At the r2SCAN+D3(BJ)-ATM level, MgLa2TiO6 (C2/m, monoclinic) shows a lowest q = 0 optical phonon frequency ν_opt (minus sign if imaginary) of 83.88 cm-1, a direction-averaged optical dielectric constant of 4.855 and a directionally averaged long-wavelength refractive index of 2.203.
At the r2SCAN level, K2TeO3 (potassium tellurite) (P-3, trigonal) shows an ω_max of 772 cm-1, a frequency of the highest longitudinal optical (LO) mode at the Γ point of 772 cm-1, a phonon band centre of 251 cm-1, a Debye temperature from the mean lattice vibrational frequency of 482 K, a largest frequency gap in the phonon band structure of 344 cm-1 and a ZPE of 46.8 meV/atom.
At the PBEsol level, Ca2HfNbN4 (P2/m, monoclinic) shows a lowest q = 0 optical phonon frequency ν_opt (minus sign if imaginary) of 128.0 cm-1.
According to r2SCAN+rVV10, Ge3Te2Se(11-20) surface (P3m1, trigonal) has a surface energy γ of 0.48 J m⁻².
According to r2SCAN+U, NaVH3BP2O10 (C2/c, monoclinic) has a zz component of the Na electric-field-gradient tensor in its principal axis system of -0.33 ×10²¹ V/m², a quadrupole asymmetry parameter for sodium of 0.53, a size of the Na NMR quadrupolar coupling CQ of 0.821 MHz, a maximum sodium nuclear quadrupole resonance (NQR) frequency of 0.429 MHz, a zz component of the V electric-field-gradient tensor in its principal axis system of -7.73 ×10²¹ V/m² and a quadrupole asymmetry parameter for vanadium of 0.19.
According to r2SCAN, Cs2BaSrF6 (P21/c) has an average Bader charge of Cs of 0.91 e, an average Bader charge of Ba of 1.69 e, an average Bader charge of Sr of 1.70 e and an average Bader charge of F of -0.87 e.
According to B3PW91, HfSi5N8 (I-4, tetragonal) (ε_biax = +3% in the (001) plane) has a computed Eg (direct) of 4.909 eV.
At the r2SCAN level, AgPa2NbO8 (I-4) shows an electron DOS effective mass of 14 m0, an effective density of states in the conduction band at 300 K of 1.4e+21 cm^-3, an energy separation to the next conduction band of 0.02 eV, an effective mass of holes of 4.4 m0, a valence band DOS mass of 4.2 m0 and an effective density of states at the valence band edge at 300 K of 2.1e+20 cm^-3.